| Compound | Symmetry | Theory | Vibrational entropy (50 K) [J/(mol K)] | Vibrational entropy (100 K) [J/(mol K)] | Vibrational entropy (200 K) [J/(mol K)] | Vibrational entropy (298 K) [J/(mol K)] | Vibrational entropy (600 K) [J/(mol K)] | Vibrational entropy (1000 K) [J/(mol K)] |
|---|---|---|---|---|---|---|---|---|
| Ho₂S₄Zn | Pnma | DFT (r2SCAN) | 28.7 | 79.1 | 166.6 | 228.2 | 345.1 | 433.3 |
| CdMg₂S₅Zn₂ | I4̄m2 | DFT (r2SCAN) | 35 | 96 | 209 | 294 | 458 | 584 |
| BaO₆Sr₅ | C2/m | DFT (r2SCAN) | 26 | 102 | 244 | 347 | 545 | 695 |
| HNaO₄SiZn | P2₁2₁2₁ | DFT (r2SCAN) | 9.6 | 38.4 | 95.2 | 141.6 | 246.4 | 336.0 |
| C₃N₂Zr₆ | C2/m | DFT (r2SCAN) | 7 | 40 | 126 | 204 | 371 | 505 |
| Al₂NNb₃ | P4₁32 | DFT (r2SCAN) | 4.8 | 28.8 | 86.4 | 133.2 | 228.0 | 302.4 |
| Sm3InN | Pm-3m | DFT (r2SCAN) | 28.0 | 76.5 | 145.0 | 190.0 | 274.0 | 337.0 |
| K2PrCl5 | Pnma | r2SCAN+rVV10 | 40.0 | 115.2 | 229.6 | 304.8 | 440.8 | 541.6 |
| MAX-phase CGaV₂ | - | DFT (r2SCAN) | 3.6 | 18.0 | 52.0 | 80.4 | 140.8 | 189.6 |
| Na2Cd(SO4)2·2H2O | P21/c | DFT (r2SCAN) | 36 | 110 | 239 | 342 | 574 | 777 |
| FrK4H5 | C2/m | r2SCAN+rVV10 | 55 | 122 | 214 | 283 | 431 | 552 |
| HfZr2Ni4Bi2Sb2 | I-42m | DFT (r2SCAN) | 36 | 126 | 276 | 377 | 563 | 702 |
| InS₄Sc₂ | Fd3̄m | DFT (r2SCAN) | 18.9 | 62.3 | 146.3 | 207.2 | 323.4 | 411.6 |
| Cr₂O₈ScY | F222 | r2SCAN+U | 12 | 56 | 155 | 236 | 413 | 557 |
| CaAuBi | F-43m | r2SCAN+rVV10 | 25.8 | 60.0 | 105.6 | 134.4 | 185.7 | 223.8 |
| Cs2ZrF6 | P-3m1 | DFT (r2SCAN) | 56.7 | 134.1 | 243.9 | 319.5 | 467.1 | 579.6 |
| TlBiPo2 | R-3m | r2SCAN+rVV10 | 66.4 | 126.8 | 193.6 | 233.2 | 302.4 | 353.6 |
| Cs₂Cu₃F₁₂Ti | P2₁/c | DFT (r2SCAN) | 83 | 200 | 394 | 538 | 826 | 1049 |
| F₆SiSn | C2/c | DFT (r2SCAN) | 23.2 | 62.4 | 131.2 | 188.0 | 308.0 | 405.6 |
| BaS₂Sr | R3̄m | r2SCAN+rVV10 | 16.4 | 52.0 | 108.0 | 145.2 | 213.2 | 264.0 |
| Ge₃O₈Zn₂ | C2/m | DFT (r2SCAN) | 10 | 44 | 131 | 213 | 402 | 558 |
| IrPTe | P2₁/c | DFT (r2SCAN) | 5.7 | 23.7 | 57.6 | 83.1 | 132.3 | 169.8 |
| Ca₂Cr₂O₇ | C2/m | r2SCAN+U | 21 | 67 | 162 | 239 | 402 | 535 |
| La₂MgS₅Zn | Cmc2₁ | DFT (r2SCAN) | 24.3 | 86.4 | 198.0 | 277.2 | 427.5 | 540.9 |